According to derived from HSE06, and from the study of self-trapping (r2SCAN, with the carrier's self-interaction removed), with any spin-orbit correction, indium orthovanadate (space group Cmcm, No. 63) has a calculated electron polaron level relative to the valence band maximum, with any spin-orbit correction to E_g of 3.30 eV.

According to derived from HSE06, and from the study of self-trapping (r2SCAN, with the carrier's self-interaction removed), with any spin-orbit correction, cubic pyrochlore calcium pyroniobate has a calculated electron polaron level relative to the valence band maximum, with any spin-orbit correction to E_g of 2.13 eV.